Calculated properties

* CaRh$_2$Ge$_2$ in P4/nmm: r²SCAN closest Rh–Ge contact distance 2.46 Å, closest Ca–Rh contact distance 3.21 Å
* marrite (AgPbAsS$_3$), S vacancy, on the 4e position, fractional coordinates 0.28, 0.05, 0.16: r2SCAN with HSE06 band edges (remark: further charges may be stable) full width at half maximum of the emission band at 300 K for electron capture at charge +2 0.38 eV